Calculated properties

Task: estimate the DFT (PBE) result for BaV₂O₆·H₂O (space group P2₁2₁2₁).
Answer: cell volume (48 atoms) 696.0 Å³ and volume per atom 14.50 Å³

Task: estimate the BLYP result for Ba₂BiFeS₅ (space group Pnma).
Answer: cell volume 1064 Å³, number of atoms in the cell 36 and volume per atom 29.56 Å³

Q: What does vdW-DF-C09 give for MoAl₂ (space group I4/mmm)?
A: The cell volume is 91.76 Å³ and the number of atoms in the cell is 6.

Task: estimate the r2SCAN meta-GGA result for BiBO₃ (bismuth orthoborate) (space group Pna2₁).
Answer: cell volume (Z = 4) 292.2 Å³ and volume per atom 14.61 Å³

Q: What does DFT (PBE) give for LiCoS2 (space group P-3m1)?
A: The cell volume is 57.16 Å³ and the number of formula units Z is 1.

Q: What does SevenNet-l3i5 (machine-learned potential) give for Sn2LaTaO6 (space group R-3)?
A: The cell volume (hexagonal axes, 30 atoms) is 481.5 Å³.

Q: What does PET-OMat-S+D3(BJ) (machine-learned potential) give for WSTe (space group R3m)?
A: The cell volume (hexagonal axes, Z = 3) is 184.5 Å³ and the volume per atom is 20.50 Å³.

Q: What does r2SCAN+rVV10 give for Sc4SeS5 (space group C2/m)?
A: The cell volume is 436.8 Å³ and the number of formula units Z is 2.

Task: estimate the HSE06 hybrid DFT result for Sr₅V₃O₁₃ (space group P6₃/m).
Answer: cell volume (42 atoms) 655.6 Å³

Task: estimate the PBE+D3(BJ) result for BiSbTe₃ (space group P2/m).
Answer: cell volume (Z = 2) 324.2 Å³

Task: estimate the r2SCAN+rVV10 result for KSbS₂ (space group P2₁/c).
Answer: cell volume (Z = 4) 445.0 Å³

Task: estimate the r2SCAN+D3(BJ)-ATM result for Na₂ScBiS₄ (space group P2/m).
Answer: cell volume 173.4 Å³ and number of formula units Z 1

Q: What does DFT (PBEsol) give for Ga₃AlN₂Sb₂ (space group Cmm2)?
A: The cell volume is 294.8 Å³, the number of formula units Z is 2 and the volume per atom is 18.42 Å³.

Q: What does DFT (PBE) give for Cs₇Li₂(PO₄)₂ (space group P1̄)?
A: The cell volume is 694.1 Å³, the number of formula units Z is 1 and the volume per atom is 36.53 Å³.

Task: estimate the r2SCAN+rVV10 result for C₂₀H₈I₂Mn₂O₈S₂ (space group P1̄).
Answer: cell volume (Z = 1) 567.6 Å³

Task: estimate the PET-MAD-S 1.6 (machine-learned potential) result for Sc₅Al₃N₈ (space group P4mm).
Answer: cell volume 164.3 Å³, number of atoms in the cell 16 and volume per atom 10.27 Å³